Calculated properties

Task: estimate the r²SCAN result for MgZnZr2Bi2 (Imma).
Answer: cell volume V 568.9 Å³, number of formula units Z 4 and volume per atom 23.70 Å³

Q: What does r²SCAN+U give for K2Co2O5 (R32)?
A: The conventional cell volume (hexagonal axes) is 504.6 Å³ and the number of atoms in the cell is 27.

Q: What does GGA-PBE give for Li4CuAlS4 (I-42m)?
A: The conventional cell volume is 335.2 Å³ and the number of formula units Z is 2.

Task: estimate the DFT-LDA result for Au2AgZn (Pm).
Answer: volume of the conventional unit cell (4 atoms) 63.03 Å³